Calculated properties

| compound | space group | theory | remark | result |
|---|---|---|---|---|
| Rb2LiAuH6 | I4/mmm | PBEsol | - | volume of the conventional unit cell 305.5 Å³; number of formula units Z 2; volume per atom 15.28 Å³ |
| In7Pb2 | #162 | HSE06 | - | volume of the unit cell 250.2 Å³; number of formula units Z 1 |
| CsLiZnS2 | #15 | HSE06 | - | volume of the conventional unit cell (Z = 4) 472.8 Å³ |
| Y2VO5 | #15 | HSE06 | - | unit cell volume 901.8 Å³; number of formula units Z 8 |
| Cs2KSbF6 | #225 | r2SCAN | - | cell volume (Z = 4) 853.6 Å³; volume per atom 21.34 Å³ |
| Rb4OI2 | #139 | r2SCAN+rVV10 | - | unit-cell volume 544.2 Å³; number of atoms in the cell 14 |
| Ba2Ti11O24 | #1 | HSE06 | - | unit cell volume (Z = 1) 448.1 Å³ |
| ZrSeS | #12 | r2SCAN+rVV10 | - | unit cell volume (Z = 12) 1079 Å³; volume per atom 29.96 Å³ |
| HfTiSe2Te2 | #156 | LDA | - | unit cell volume 144.4 Å³; number of formula units Z 1 |
| Fe2TaSi | #225 | r2SCAN | - | unit cell volume (16 atoms) 198.1 Å³ |
| Li4MnVAs3O12 | P1 | r2SCAN | - | volume of the conventional unit cell 509.5 Å³; number of atoms in the cell 42 |
| NaHgI3 | #12 | PET-OMat-S (machine-learned potential) | - | conventional cell volume 854.7 Å³; number of formula units Z 4 |
| Fe2Co3Cu3 | #115 | PBEsol | - | unit-cell volume (8 atoms) 87.64 Å³; volume per atom 10.96 Å³ |
| Sn8Ge4Pb3Si | #156 | r2SCAN | - | unit-cell volume (16 atoms) 513.0 Å³; volume per atom 32.06 Å³ |
| monoclinic Cu2GeS3 | Cc | optB88-vdW | - | unit cell volume 460.9 Å³; number of atoms in the cell 24 |
| TaC | #194 | MACE-MPA-0 (machine-learned potential) | - | unit cell volume (Z = 2) 52.50 Å³ |
| Al6SbAs5 | #8 | BEEF-vdW | - | unit-cell volume (Z = 2) 615.2 Å³ |
| SnGeSi4N8 | #82 | HSE06 | - | unit cell volume 296.1 Å³; number of formula units Z 2; volume per atom 10.58 Å³ |
| GeSSe | #25 | rVV10 | doubtful: it relaxed to a cell whose proportions differ from the given one's by over 8% | conventional cell volume (Z = 1) 74.78 Å³; volume per atom 24.93 Å³ |
| VSn4Se10 | #12 | r2SCAN+D3(BJ) | - | volume of the conventional unit cell 758.5 Å³; number of formula units Z 2 |
| Nb4V3Mn11 | #164 | PBEsol | - | volume of the unit cell 224.3 Å³; number of formula units Z 1 |
| Ti2Ni3 | #12 | PET-OMat-S (machine-learned potential) | - | volume of the conventional unit cell (Z = 2) 127.9 Å³; volume per atom 12.79 Å³ |
| AgGaS2 | #166 | MS-PBEl | - | cell volume (hexagonal axes, Z = 3) 249.3 Å³ |
| 6H-SiC | P63mc | PET-OMat-S+D3(BJ) (machine-learned potential) | - | cell volume 123.2 Å³; number of atoms in the cell 12; volume per atom 10.27 Å³ |
| Mn3CrTe4 | P63/mmc | r2SCAN+rVV10 | - | conventional cell volume (16 atoms) 380.2 Å³ |
| Mg2PtS4 | #74 | MACE-MPA-0 (machine-learned potential) | - | cell volume V (28 atoms) 578.3 Å³; volume per atom 20.65 Å³ |
| Co2Pt3Cu7 | #65 | MACE-MPA-0 (machine-learned potential) | - | cell volume V 309.7 Å³; number of atoms in the cell 24 |
| Al4As3Sb | #156 | AM05 | - | unit-cell volume 195.9 Å³; number of formula units Z 1 |
| Al4P3As | #160 | GFN1-xTB (tight binding) | - | volume of the conventional unit cell (hexagonal axes, 24 atoms) 515.2 Å³; volume per atom 21.47 Å³ |
| Sc2GeN | #194 | r2SCAN | - | unit cell volume (8 atoms) 122.7 Å³ |
| Ga2TeSe | #160 | optB88-vdW | - | unit cell volume (hexagonal axes, 12 atoms) 339.9 Å³ |
| NbMoCu2Al4 | #5 | MACE-MPA-0 (machine-learned potential) | - | volume of the conventional unit cell 711.6 Å³; number of formula units Z 6 |